At the r²SCAN+U level, BiMn(BO3)2 in P-1, No. 2 shows a S_vib at 50 K of 15 J/(mol K), a S_vib at 100 K of 48 J/(mol K), a S_vib at 200 K of 117 J/(mol K), a S_vib at 298 K of 175 J/(mol K), a S_vib at 600 K of 308 J/(mol K) and a S_vib at 1000 K of 423 J/(mol K).